DFT results

formula; symmetry; method; magnetization M [μ_B/atom]
S8Ta3W; Imm2; r2SCAN+rVV10; 0.00